Task: estimate the DFT-HSE06 result for BeSiO3 (R-3c).
Answer: unit cell volume (hexagonal axes, 30 atoms) 216.9 Å³ and volume per atom 7.230 Å³

Task: estimate the DFT-r2SCAN result for Sc3CoRu3In (R-3m).
Answer: unit cell volume (hexagonal axes, 24 atoms) 387.6 Å³

Q: What does PET-MAD-S 1.6 (machine-learned potential) give for BaLu2Ti (P-6m2)?
A: The unit cell volume is 116.0 Å³ and the number of atoms in the cell is 4.

Task: estimate the PET-OMAD-S (machine-learned potential) result for GaAl5Sb6 (C222).
Answer: unit cell volume 697.0 Å³ and number of atoms in the cell 24

Q: What does DFT-r2SCAN give for LiLa3Ir8 (R3m)?
A: The unit cell volume (hexagonal axes) is 663.1 Å³, the number of formula units Z is 3 and the volume per atom is 18.42 Å³.

Task: estimate the DFT-PBEsol result for Cu2SnTe3 (Cm).
Answer: unit cell volume 335.6 Å³, number of formula units Z 2 and volume per atom 27.97 Å³

Q: What does rigid-ion Morse (force field) give for strontium monoxide (SrO) (P6_3/mmc)?
A: The unit cell volume (4 atoms) is 68.67 Å³ and the volume per atom is 17.17 Å³.

Task: estimate the DFT-PBEsol result for SrPt6As2 (Pa-3).
Answer: unit cell volume (Z = 4) 649.1 Å³ and volume per atom 18.03 Å³

Q: What does DFT-r2SCAN give for LiWO3 (Pm-3m)?
A: The unit cell volume is 57.60 Å³ and the number of atoms in the cell is 5.

Task: estimate the r2SCAN+rVV10 result for NiPtP4 (P2_1/c).
Answer: unit cell volume (Z = 2) 174.1 Å³

Task: estimate the DFT-HSE06 result for tricalcium tungstate (Ca3WO6) (P2_1/c).
Answer: unit cell volume (Z = 2) 257.2 Å³

Q: What does DFT-r2SCAN give for MgZnS2 (I4_1/amd)?
A: The unit cell volume is 270.2 Å³ and the number of formula units Z is 4.